Computed values

At the r2SCAN level, the hafnium monosilicide/gallium arsenide (110) contact shows an interfacial energy of 1.19 J/m^2.

At the r2SCAN with HSE06 band edges level, crystalline RuTi on amorphous HfO2 with 4.5 O/nm² between them (remark: a learned potential made the glass; doubtful) shows a φ_Bp of 3.887 eV.

According to r2SCAN+rVV10, Mn2SCl2 (P-3m1) has a formation energy per atom of -1.43 eV/atom.

At the r2SCAN level, Ta2MnPd8 (C2/m, No. 12) shows a PDOS(E_F) of tantalum 5d orbitals per eV per atom of Ta of 1.03, a PDOS(E_F) of manganese 3d orbitals per eV per atom of Mn of 0.20 and a PDOS(E_F) of palladium 4d orbitals per eV per atom of Pd of 0.28.

At the r2SCAN+U shifted to the HSE06 gap level, CaMnO2Cl (C2/m, No. 12) shows a n(589 nm) at 39° from c of 1.80, a n (λ = 589 nm, E at 26° to a) of 2.01 and a n_b(589 nm) of 2.03.

According to r2SCAN+rVV10, the monoclinic calcium titanium silicate (100)/hexagonal cadmium selenide (10-10) interface has a work of separation W_sep of 0.524 J/m^2, a shortest interatomic distance across the interface of 2.24 Å and an interface dipole potential step ΔV of -0.552 eV.

At the r2SCAN+rVV10 with HSE06 band edges level, P21 Te2O5(10-1) on P63/mmc MoTe2(0001) shows a hole barrier from Te2O5 into MoTe2 of -2.88 eV and an electron barrier from MoTe2 into Te2O5 of -0.75 eV.

According to r2SCAN, the (100) facet of MnSb3 (Im-3, No. 204) has a surface energy per unit area of 0.53 J/m^2.